Na<sub>3</sub>PuO<sub>4</sub>(OH)<sub>2</sub> (Fdd2, #43)
functional: r2SCAN shifted to the HSE06 gap
zero-frequency electronic refractive index: 1.82
high-frequency dielectric constant ε<sub>∞</sub>: 3.30
589 nm refractive index: 1.87
birefringence Δn at long wavelengths: 0.128
birefringence value (Δn) at λ = 589 nm: 0.137
Abbe's number: 19

Ba<sub>4</sub>Ga<sub>6</sub>O<sub>12</sub>S (I-43m, #217)
functional: r2SCAN shifted to the HSE06 gap
zero-frequency electronic refractive index: 1.73
high-frequency dielectric constant ε<sub>∞</sub>: 3.00
589 nm refractive index: 1.77
Abbe's number: 28
direct optical absorption onset E<sub>onset</sub> at 1 μm⁻¹: 3.70 eV
calculated onset–gap separation (E<sub>onset</sub> − E<sub>gap</sub>): 0.20 eV

KBaHgBi (F-43m, #216)
functional: r2SCAN+rVV10 shifted to the HSE06 gap
zero-frequency electronic refractive index: 4.02
high-frequency dielectric constant ε<sub>∞</sub>: 16.2
589 nm refractive index: 3.75
direct optical absorption onset E<sub>onset</sub> at 1 μm⁻¹: 1.34 eV
calculated onset–gap separation (E<sub>onset</sub> − E<sub>gap</sub>): 0.29 eV
direct optical absorption onset E<sub>onset</sub> at 10 μm⁻¹: 1.34 eV

AgBi(SO<sub>4</sub>)<sub>2</sub> (R-3, #148)
functional: r2SCAN shifted to the HSE06 gap+SOC
zero-frequency electronic refractive index: 1.87
high-frequency dielectric constant ε<sub>∞</sub>: 3.49
589 nm refractive index: 1.91
birefringence Δn at long wavelengths: 0.021
birefringence value (Δn) at λ = 589 nm: 0.024
Abbe's number: 32

C<sub>21</sub>H<sub>44</sub>LiN<sub>3</sub>Si<sub>2</sub> (P1, #1)
functional: r2SCAN+rVV10 shifted to the HSE06 gap
zero-frequency electronic refractive index: 1.60
high-frequency dielectric constant ε<sub>∞</sub>: 2.55
589 nm refractive index: 1.61
birefringence Δn at long wavelengths: 0.010
birefringence value (Δn) at λ = 589 nm: 0.010
Abbe's number: 55

HfO2 (Pca21)
functional: r2SCAN shifted to the HSE06 gap
zero-frequency electronic refractive index: 2.09
high-frequency dielectric constant ε<sub>∞</sub>: 4.37
589 nm refractive index: 2.12
birefringence Δn at long wavelengths: 0.049
birefringence value (Δn) at λ = 589 nm: 0.052
Abbe's number: 50
measured: HfO2 (phase not stated): refractive index 1.95 (infrared), electronic permittivity 4 (refractive index squared)

Rb<sub>2</sub>NbCl<sub>6</sub> (Fm-3m, #225)
functional: r2SCAN+rVV10 shifted to the HSE06 gap
zero-frequency electronic refractive index: 1.96
high-frequency dielectric constant ε<sub>∞</sub>: 3.84
589 nm refractive index: 1.50
direct optical absorption onset E<sub>onset</sub> at 1 μm⁻¹: 1.68 eV
calculated onset–gap separation (E<sub>onset</sub> − E<sub>gap</sub>): 0.21 eV
direct optical absorption onset E<sub>onset</sub> at 10 μm⁻¹: 1.68 eV

C<sub>15</sub>H<sub>15</sub>N<sub>5</sub>O<sub>3</sub>Zn (P-1, #2)
functional: r2SCAN+rVV10 shifted to the HSE06 gap
zero-frequency electronic refractive index: 1.75
high-frequency dielectric constant ε<sub>∞</sub>: 3.06
589 nm refractive index: 1.80
birefringence Δn at long wavelengths: 0.331
birefringence value (Δn) at λ = 589 nm: 0.397
Abbe's number: 16